Ruddlesden-Popper Ca2MnO4 [I4_1/acd, no. 142], evaluated at temperature T = 300 K by r²SCAN+U → median free path of the heat carriers 7.6 nm, median velocity of the phonons responsible for heat conduction 3.8 km/s, τ_median of heat-conducting phonons 1.9 ps
SrThAsP [I4_1md, no. 109] by r²SCAN+rVV10 → density 6.29 g/cm^3, energy relative to competing phases 37 meV atom⁻¹, atomization energy per atom 5.29 eV/atom
Ca2PtCu [Amm2, no. 38] by r²SCAN → average Bader volume per Ca atom 14.9 Å3, average Bader volume per Pt atom 35.7 Å3, average Bader volume per Cu atom 26.8 Å3
GaS [C2/m, no. 12], evaluated at temperature T = 600 K by r²SCAN+rVV10 → κL 5.5 W m⁻¹ K⁻¹, monoisotopic lattice thermal conductivity 5.6 W m⁻¹ K⁻¹, κL at 100 nm grain size 3.9 W m⁻¹ K⁻¹, lattice thermal diffusivity 3.0 mm²/s, CV/V 1.85 MJ/(m³ K), heat-capacity-weighted anharmonic phonon linewidth as a percentage of frequency 1.5
EuCoOSe [P6_3mc, no. 186] by r²SCAN → ε1 at 633 nm 3.7, imaginary part of the dielectric function at 633 nm 2.4
Sc2InAlN4 [R3m, no. 160], carbon incorporated on the nitrogen sublattice (next to 3 Al and 3 In), 1 in every 16 substituted by DD-PBE0 (remark: doubtful: a missing or small moment may come from starting with too little spin, or none) → calculated largest spacing between adjacent energy levels near the Fermi level 1.137 eV, total spin moment ms of the cell 0.000 μ_B, max. atomic spin moment ms 0.000 μ_B
MnCoRhSb [F-43m, no. 216] by r²SCAN → size of the spin moment per manganese atom with spin-orbit interaction included 3.88 μ_B, size of the spin moment per cobalt atom with spin-orbit interaction included 1.61 μ_B, size of the spin moment per rhodium atom with spin-orbit interaction included 0.53 μ_B, total spin magnetic moment with spin-orbit coupling 6.00 μB per formula unit
PdZr6N4 [Cmcm, no. 63] by r²SCAN → density of electronic states at εF 0.37 per eV per atom